Computed values

Within r²SCAN, LaBi2F11 (Ibam) is found to have a resistivity times mean free path along worst axis of 903 ×10⁻¹⁶ Ω m². Within r²SCAN, Ag4ZnAl2 (R-3m) is found to have a resistivity times mean free path along worst axis of 12.1 ×10⁻¹⁶ Ω m². Within r²SCAN, MgAg2Ga6 (P6/mmm) is found to have a resistivity times mean free path along worst axis of 8.87 ×10⁻¹⁶ Ω m². SrMg3Cu2 (P6/mmm) was studied in r²SCAN, where its resistivity times mean free path along worst axis equals 21.5 ×10⁻¹⁶ Ω m². Y3PdGa3Si2 (P-62m) was studied in r²SCAN, where its resistivity times mean free path along worst axis equals 24.9 ×10⁻¹⁶ Ω m². Y2Pd3GaSn4 (P-4m2) was studied in r²SCAN, where its resistivity times mean free path along worst axis equals 57.0 ×10⁻¹⁶ Ω m². Within r²SCAN, NiPt (P-6m2) is found to have a resistivity times mean free path along worst axis of 8.12 ×10⁻¹⁶ Ω m² and a spin polarisation of current of 33 %. Within r²SCAN+rVV10, SrCaSb4 (Pm) is found to have a resistivity times mean free path along worst axis of 310 ×10⁻¹⁶ Ω m². Within r²SCAN, LaScS2 (R3m) is found to have a resistivity times mean free path along worst axis of 56.5 ×10⁻¹⁶ Ω m². Within r²SCAN, TiV2Pt9 (P4/mmm) is found to have a resistivity times mean free path along worst axis of 21.8 ×10⁻¹⁶ Ω m² and a spin polarisation of current of 9 %. Within r²SCAN, SrZrP2 (R-3m) is found to have a resistivity times mean free path along worst axis of 109 ×10⁻¹⁶ Ω m². Within r²SCAN, Ag2Au6Sb (C2/m) is found to have a resistivity times mean free path along worst axis of 14.1 ×10⁻¹⁶ Ω m². Within r²SCAN, BaMg2ZnSi (I4mm) is found to have a resistivity times mean free path along worst axis of 27.4 ×10⁻¹⁶ Ω m². BaYCo4P4 (P4/mmm) was studied in r²SCAN, where its resistivity times mean free path along worst axis equals 41.1 ×10⁻¹⁶ Ω m² and its spin polarisation of current equals 23 %. LiAc2IrO6 (P21/c) was studied in r²SCAN, where its resistivity times mean free path along worst axis equals 443 ×10⁻¹⁶ Ω m² and its spin polarisation of current equals -100 %. Within r²SCAN, Pt2GaSn (Pnma) is found to have a resistivity times mean free path along worst axis of 15.9 ×10⁻¹⁶ Ω m². Within r²SCAN, ScMg3Pd4 (P4/mmm) is found to have a resistivity times mean free path along worst axis of 39.5 ×10⁻¹⁶ Ω m². Ni4Ir2GaSi (P-4m2) was studied in r²SCAN, where its resistivity times mean free path along worst axis equals 13.5 ×10⁻¹⁶ Ω m² and its spin polarisation of current equals 66 %. La6NiIr2 (P21/c) was studied in r²SCAN, where its resistivity times mean free path along worst axis equals 32.1 ×10⁻¹⁶ Ω m². Within r²SCAN, Mg8Rh2Cu (C2/m) is found to have a resistivity times mean free path along worst axis of 16.2 ×10⁻¹⁶ Ω m². Within r²SCAN, Sc5As4S (I4/m) is found to have a resistivity times mean free path along worst axis of 28.3 ×10⁻¹⁶ Ω m². IrAg2Ga8 (C2/m) was studied in r²SCAN, where its resistivity times mean free path along worst axis equals 30.4 ×10⁻¹⁶ Ω m². Ac2Fe2Ge2C (C2/m) was studied in r²SCAN, where its resistivity times mean free path along worst axis equals 214 ×10⁻¹⁶ Ω m². ZrFeSi (P4/nmm) was studied in r²SCAN, where its resistivity times mean free path along worst axis equals 18.8 ×10⁻¹⁶ Ω m² and its spin polarisation of current equals 38 %.